First-principles data

TiTaW (Imma); SevenNet-l3i5 (machine-learned potential); conventional cell volume 205.2 Å³; number of formula units Z 4